Simulation summary

r2SCAN+rVV10 predicts that triclinic C18H26Mo4N6O14 (P-1) has a mean Bader charge on nitrogen atoms of -1.00 e, a mean Bader charge on hydrogen atoms of 0.14 e, a mean Bader charge on molybdenum atoms of 2.75 e, a mean Bader charge on carbon atoms of 0.28 e and a mean Bader charge on oxygen atoms of -0.98 e. r2SCAN and r2SCAN+rVV10 predicts that rhombohedral K4BeAs2 (R-3m) has a frequency of the highest polar LO mode of 810 cm^-1. r2SCAN+rVV10 predicts that rhombohedral Tl3SrGa3I8 (R-3m) has an average Bader volume per Tl atom of 33.4 Å3, an average Bader volume per Sr atom of 20.6 Å3, an average Bader volume per Ga atom of 24.6 Å3 and an average Bader volume per I atom of 50.0 Å3. r2SCAN+rVV10 gives black phosphorus (P) (at 600 kelvin) a lattice thermal conductivity (κl) along [100] of 39 W/m·K, a lattice thermal conductivity along the b axis of 2.8 W/m·K and a κL,c of 17 W/m·K. hybrid DFT (HSE06) predicts that tetragonal CoPtSi4 (P4/mmm) (at 3 gigapascals) has a DOS within ~0.2 eV of EF of 0.199 states/eV per atom. DFT (r2SCAN) predicts that monoclinic Ag2AuZnGa (P2_1/m) has a ρλ figure of merit along the worst transport axis of 15.5 ×10⁻¹⁶ Ω m². r2SCAN+rVV10 predicts that monoclinic Y5GaSe5 (C2/m) has an αs (opaque sample) of 70 %, a fraction of daylight transmitted by a 10-nm-thick film of 61 %, a spectral extent of optical hyperbolicity of 0.00 eV and a mean imaginary part of the interband dielectric function from 800 to 2500 nm of 11. MS2 gives CaMgYTaO6 (F-43m) a calculated bandgap of 3.56 eV. DFT (r2SCAN) gives orthorhombic SrAg2In5 (Immm) an ε2^inter(3 eV) of 11 and an ε2^inter(5 eV) of 2.5. r2SCAN+rVV10 gives Pu2SeS2 (Immm) an energy above the convex hull of 105 meV per atom, an atomisation energy per atom of 5.23 eV atom⁻¹, a mass density of 7.05 g/cm³ and a formation energy per atom including spin-orbit coupling of -1.950 eV atom⁻¹. DFT (r2SCAN) predicts that CuAuF6 (R-3) has a phonon free energy Fph(50 K) of 48 meV per atom, a phonon free energy Fph(100 K) of 46 meV per atom, a phonon free energy Fph(200 K) of 33 meV per atom, a phonon free energy Fph(298 K) of 11 meV per atom, a phonon free energy Fph(600 K) of -96 meV per atom and a phonon free energy Fph(1000 K) of -295 meV per atom. DFT (r2SCAN) predicts that monoclinic SrPd(PO4)2 (C2/c) has a me* (DOS) of 5.4 m_0, an effective conduction band density of states (300 K) of 3.1e+20 cm⁻³, an energy difference between the first and second conduction bands of 0.00 eV, an effective hole mass of 4.2 m_0, a m*_DOS,h of 6.9 m_0 and a valence-band effective DOS at 300 K of 4.6e+20 cm⁻³.